DFT results

Crystal & Space group & Theory & Result \\
\hline
TiV2O3 & P-3m1 & DFT-r2SCAN & unit-cell volume (Z = 1) 59.10 Å³ \\
Pb$_4$ZnSe$_5$ & I4/mmm, No. 139 & DFT (LDA) & cell volume V (20 atoms) 529.8 Å³ \\
B6O & R-3m & r²SCANh & conventional cell volume (hexagonal axes, Z = 6) 305.3 Å³ \\
CsAu2TaSe4 & P2 & DFT-r2SCAN & volume of the conventional unit cell (Z = 1) 270.6 Å³ \\
LaVI$_5$O$_{16}$ & P2$_1$/c, No. 14 & HSE06+D3 & volume of the unit cell (92 atoms) 1366 Å³ \\
Y$_{15}$ZrSi$_{16}$ & Cmm2, No. 35 & DFT-r2SCAN & cell volume 1372 Å³; number of atoms in the cell 64 \\
Y7H2O7F5 & P-1 & DFT-r2SCAN & volume of the unit cell 546.8 Å³; number of atoms in the cell 42 \\
MgAg$_2$ & Cmcm, No. 63 & r²SCAN+D4 & cell volume (Z = 4) 209.1 Å³ \\